Computed values

BeSiO₃ [Cmce] by r2SCAN → D_calc 2.70 g/cm3, ΔE vs. competing phases 26 meV per atom, cohesive energy 6.39 eV atom⁻¹